Computed values

We ran DFT-r2SCAN on Ta2RuPdSn2 (I-42d) and found that its DOS effective mass md* of the conduction band is 1.4 m_0, its effective density of states for electrons at room temperature is 4.1e+19 cm⁻³, its CB1–CB2 separation is 0.00 eV, its hole effective mass is 1.4 m_0, its density-of-states mass md* for holes is 6.4 m_0 and its effective density of states in the valence band at room temperature is 4.1e+20 cm⁻³.

When zirconium tungstate (ZrW2O8) (P-3m1) is calculated with r²SCAN+rVV10, the DOS effective mass md* of the conduction band is 1.9 m_0, the effective density of states for electrons at room temperature is 6.6e+19 cm⁻³, the CB1–CB2 separation is 0.00 eV, the hole effective mass is 3.9 m_0, the density-of-states mass md* for holes is 12 m_0 and the effective density of states in the valence band at room temperature is 1.1e+21 cm⁻³.

When VHSeS (R3m) is calculated with r²SCAN+rVV10, the DOS effective mass md* of the conduction band is 3.2 m_0, the effective density of states for electrons at room temperature is 1.4e+20 cm⁻³, the CB1–CB2 separation is 0.52 eV, the hole effective mass is 1.4 m_0, the density-of-states mass md* for holes is 2.6 m_0 and the effective density of states in the valence band at room temperature is 1.1e+20 cm⁻³.

We ran r²SCAN+rVV10 on MoTeS (R3m) and found that its DOS effective mass md* of the conduction band is 2.3 m_0, its effective density of states for electrons at room temperature is 8.5e+19 cm⁻³, its CB1–CB2 separation is 0.79 eV, its hole effective mass is 0.97 m_0, its density-of-states mass md* for holes is 1.0 m_0 and its effective density of states in the valence band at room temperature is 2.6e+19 cm⁻³.

We ran DFT-r2SCAN on In2GeS4 (Pnma) and found that its DOS effective mass md* of the conduction band is 0.30 m_0, its effective density of states for electrons at room temperature is 4.1e+18 cm⁻³, its CB1–CB2 separation is 0.46 eV, its hole effective mass is 0.90 m_0, its density-of-states mass md* for holes is 0.96 m_0 and its effective density of states in the valence band at room temperature is 2.3e+19 cm⁻³.

When Cs2Cr(NO3)5 (P3221) is calculated with r²SCAN+U, the DOS effective mass md* of the conduction band is 6.6 m_0, the effective density of states for electrons at room temperature is 4.2e+20 cm⁻³, the energy difference from the first conduction band to the next with the same spin is 0.00 eV, the absolute energy difference between the majority- and minority-spin conduction band edges is 0.14 eV, the hole effective mass is 26 m_0 and the density-of-states mass md* for holes is 17 m_0.

When MnInBrCl2 (P21/m) is calculated with r²SCAN+U+rVV10, the DOS effective mass md* of the conduction band is 0.64 m_0, the effective density of states for electrons at room temperature is 1.3e+19 cm⁻³, the energy difference from the first conduction band to the next with the same spin is 0.37 eV, the hole effective mass is 4.6 m_0, the density-of-states mass md* for holes is 9.6 m_0 and the effective density of states in the valence band at room temperature is 7.5e+20 cm⁻³.

When LaZnCl5 (C2/c) is calculated with r²SCAN+rVV10, the DOS effective mass md* of the conduction band is 24 m_0, the effective density of states for electrons at room temperature is 3e+21 cm⁻³, the CB1–CB2 separation is 0.00 eV, the hole effective mass is 6.0 m_0, the density-of-states mass md* for holes is 8.1 m_0 and the effective density of states in the valence band at room temperature is 5.8e+20 cm⁻³.

We ran r²SCAN+rVV10 on SrAgSCl (R-3m) and found that its DOS effective mass md* of the conduction band is 0.44 m_0, its effective density of states for electrons at room temperature is 7.2e+18 cm⁻³, its CB1–CB2 separation is 0.94 eV, its hole effective mass is 3.4 m_0, its density-of-states mass md* for holes is 7.3 m_0 and its effective density of states in the valence band at room temperature is 4.9e+20 cm⁻³.

When barium tetraphosphate (Ba3P4O13) (P1) is calculated with DFT-r2SCAN, the DOS effective mass md* of the conduction band is 0.51 m_0, the effective density of states for electrons at room temperature is 9.2e+18 cm⁻³, the CB1–CB2 separation is 0.84 eV, the hole effective mass is 20 m_0, the density-of-states mass md* for holes is 19 m_0 and the effective density of states in the valence band at room temperature is 2.1e+21 cm⁻³.

We ran r²SCAN+U on Mn3TiSb2(PO4)6 (P1) and found that its DOS effective mass md* of the conduction band is 3.5 m_0, its effective density of states for electrons at room temperature is 1.6e+20 cm⁻³, its energy difference from the first conduction band to the next with the same spin is 0.85 eV, its absolute energy difference between the majority- and minority-spin conduction band edges is 1.93 eV, its hole effective mass is 3.1 m_0 and its density-of-states mass md* for holes is 4.6 m_0.

When K3YU2O9 (P-3m1) is calculated with DFT-r2SCAN, the DOS effective mass md* of the conduction band is 24 m_0, the effective density of states for electrons at room temperature is 2.9e+21 cm⁻³, the CB1–CB2 separation is 0.00 eV, the hole effective mass is 2.3 m_0, the density-of-states mass md* for holes is 4.3 m_0 and the effective density of states in the valence band at room temperature is 2.2e+20 cm⁻³.

We ran DFT-r2SCAN on Ba3Pb(SO4)4 (Pm) and found that its DOS effective mass md* of the conduction band is 6.1 m_0, its effective density of states for electrons at room temperature is 3.8e+20 cm⁻³, its CB1–CB2 separation is 0.39 eV, its hole effective mass is 19 m_0, its density-of-states mass md* for holes is 14 m_0 and its effective density of states in the valence band at room temperature is 1.3e+21 cm⁻³.

We ran r²SCAN+U on Mn3B7O13Cl (F-43c) and found that its DOS effective mass md* of the conduction band is 1.3 m_0, its effective density of states for electrons at room temperature is 3.6e+19 cm⁻³, its energy difference from the first conduction band to the next with the same spin is 0.36 eV, its hole effective mass is 32 m_0, its density-of-states mass md* for holes is 19 m_0 and its effective density of states in the valence band at room temperature is 2.1e+21 cm⁻³.

When CuInPuS3 (Cmcm) is calculated with DFT-r2SCAN, the DOS effective mass md* of the conduction band is 7.0 m_0, the effective density of states for electrons at room temperature is 4.6e+20 cm⁻³, the energy difference from the first conduction band to the next with the same spin is 0.00 eV, the hole effective mass is 1.3 m_0, the density-of-states mass md* for holes is 1.4 m_0 and the effective density of states in the valence band at room temperature is 4.1e+19 cm⁻³.

We ran DFT-r2SCAN on SrAg2F4 (C2/m) and found that its DOS effective mass md* of the conduction band is 0.65 m_0, its effective density of states for electrons at room temperature is 1.3e+19 cm⁻³, its CB1–CB2 separation is 4.02 eV, its hole effective mass is 20 m_0, its density-of-states mass md* for holes is 19 m_0 and its effective density of states in the valence band at room temperature is 2.2e+21 cm⁻³.

When Ba8In6O17 (C2/m) is calculated with DFT-r2SCAN, the DOS effective mass md* of the conduction band is 0.42 m_0, the effective density of states for electrons at room temperature is 6.9e+18 cm⁻³, the CB1–CB2 separation is 0.77 eV, the hole effective mass is 1.4 m_0, the density-of-states mass md* for holes is 2.2 m_0 and the effective density of states in the valence band at room temperature is 8e+19 cm⁻³.

When ScAsS3 (Pnma) is calculated with r²SCAN+rVV10, the DOS effective mass md* of the conduction band is 2.2 m_0, the effective density of states for electrons at room temperature is 8e+19 cm⁻³, the CB1–CB2 separation is 0.00 eV, the hole effective mass is 1.2 m_0, the density-of-states mass md* for holes is 1.8 m_0 and the effective density of states in the valence band at room temperature is 6.1e+19 cm⁻³.

We ran r²SCAN+rVV10 on Cs2KGdBr6 (Fm-3m) and found that its DOS effective mass md* of the conduction band is 24 m_0, its effective density of states for electrons at room temperature is 3e+21 cm⁻³, its energy difference from the first conduction band to the next with the same spin is 0.05 eV, its absolute energy difference between the majority- and minority-spin conduction band edges is 0.91 eV, its hole effective mass is 2.3 m_0 and its density-of-states mass md* for holes is 8.0 m_0.

We ran r²SCAN+U on Ca2MnCr2O8·2H2O (P-1) and found that its DOS effective mass md* of the conduction band is 13 m_0, its effective density of states for electrons at room temperature is 1.2e+21 cm⁻³, its energy difference from the first conduction band to the next with the same spin is 0.02 eV, its hole effective mass is 13 m_0, its density-of-states mass md* for holes is 15 m_0 and its effective density of states in the valence band at room temperature is 1.5e+21 cm⁻³.

When Mg3MoN3 (Cmcm) is calculated with DFT-r2SCAN, the DOS effective mass md* of the conduction band is 0.41 m_0, the effective density of states for electrons at room temperature is 6.7e+18 cm⁻³, the energy difference from the first conduction band to the next with the same spin is 0.38 eV, the hole effective mass is 0.27 m_0, the density-of-states mass md* for holes is 1.6 m_0 and the effective density of states in the valence band at room temperature is 5.2e+19 cm⁻³.

When Na4CePu3S8 (R-3m) is calculated with DFT-r2SCAN, the DOS effective mass md* of the conduction band is 14 m_0, the effective density of states for electrons at room temperature is 1.3e+21 cm⁻³, the energy difference from the first conduction band to the next with the same spin is 0.00 eV, the absolute energy difference between the majority- and minority-spin conduction band edges is 0.96 eV, the density-of-states mass md* for holes is 15 m_0 and the effective density of states in the valence band at room temperature is 1.4e+21 cm⁻³.

We ran r²SCAN+rVV10 on Cs2SrPbCl6 (Fm-3m) and found that its DOS effective mass md* of the conduction band is 2.0 m_0, its effective density of states for electrons at room temperature is 6.9e+19 cm⁻³, its CB1–CB2 separation is 0.31 eV, its hole effective mass is 1.0 m_0, its density-of-states mass md* for holes is 2.4 m_0 and its effective density of states in the valence band at room temperature is 9.3e+19 cm⁻³.

When BaLaFeNbO6 (I-4) is calculated with r²SCAN+U, the DOS effective mass md* of the conduction band is 4.7 m_0, the effective density of states for electrons at room temperature is 2.5e+20 cm⁻³, the energy difference from the first conduction band to the next with the same spin is 0.08 eV, the hole effective mass is 7.2 m_0, the density-of-states mass md* for holes is 13 m_0 and the effective density of states in the valence band at room temperature is 1.2e+21 cm⁻³.